- MnSn2F11 in C2: r2SCAN+U average Bader charge of Mn 2.12 e, average Bader charge of Sn 2.88 e, average Bader charge of F -0.72 e
- ZnAl8 in I4/mmm: r²SCAN average Bader charge of Zn -0.61 e, average Bader charge of Al 0.08 e
- BiMgIn2O6 in R3: r²SCAN average Bader charge of Bi 2.15 e, average Bader charge of Mg 1.76 e, average Bader charge of In 1.94 e, average Bader charge of O -1.30 e
- Y6Rh2In in Immm: r²SCAN average Bader charge of Y 1.18 e, average Bader charge of Rh -2.39 e, average Bader charge of In -2.29 e
- ordered Mg0.8Zn0.2In in P-1: r²SCAN average Bader charge of Mg 1.43 e, average Bader charge of Zn -0.65 e, average Bader charge of In -1.02 e
- Sr3Zn2Al7 in R-3m: r²SCAN average Bader charge of Sr 1.24 e, average Bader charge of Zn -1.03 e, average Bader charge of Al -0.24 e
- K3InO3 in P-1: r²SCAN average Bader charge of K 0.82 e, average Bader charge of In 1.65 e, average Bader charge of O -1.37 e
- C17H18N2OS in P-1: r2SCAN+rVV10 average Bader charge of C 0.13 e, average Bader charge of H 0.09 e, average Bader charge of O -1.21 e, average Bader charge of N -1.32 e, average Bader charge of S -0.01 e
- Ca3Zr2O7 in Cmcm: r²SCAN average Bader charge of Ca 1.59 e, average Bader charge of Zr 2.64 e, average Bader charge of O -1.44 e
- Pr6Fe13Zn in I4/mcm: r²SCAN average Bader charge of Pr 0.95 e, average Bader charge of Fe -0.31 e, average Bader charge of Zn -1.61 e
- ScTiN2 in P4/mmm: r²SCAN average Bader charge of Sc 1.82 e, average Bader charge of Ti 1.86 e, average Bader charge of N -1.84 e
- Ag2Mn3Cl8 in R-3m: r2SCAN+U average Bader charge of Ag 0.65 e, average Bader charge of Mn 1.46 e, average Bader charge of Cl -0.71 e
- YPt3Al5 in Pnma: r²SCAN average Bader charge of Y 1.81 e, average Bader charge of Pt -3.77 e, average Bader charge of Al 1.90 e
- Ca7Al10 in R-3m: r²SCAN average Bader charge of Ca 1.27 e, average Bader charge of Al -0.89 e
- Rh3Ir3Pt in R-3: r²SCAN average Bader charge of Rh 0.10 e, average Bader charge of Ir -0.02 e, average Bader charge of Pt -0.23 e
- CaLa2PtO6 in P21/c: r²SCAN average Bader charge of Ca 1.54 e, average Bader charge of La 2.15 e, average Bader charge of Pt 1.57 e, average Bader charge of O -1.23 e